[r2SCAN] TbNi4Au (F-43m, cubic): cell volume (Z = 4) = 331.9 Å³, volume per atom = 13.83 Å³
[r2SCAN] NaBiS2 (I41/amd, tetragonal): cell volume (16 atoms) = 374.2 Å³
[PET-OMat-S (machine-learned potential)] TiNb4 (C2/m): cell volume = 180.7 Å³, number of formula units Z = 2
[HSE12s] CaF2-type PtAl2: cell volume = 204.1 Å³, number of formula units Z = 4